Calculations on Rb2PbBr3Cl in Immm with r2SCAN+rVV10 yield a volume of 40.0 Å³ per atom.